{"compound": "Fe2RhCu", "space_group": "Cmmm", "method": "r²SCAN", "spontaneous magnetization [T]": 1.58, "electron spin polarisation at εF [%]": -50}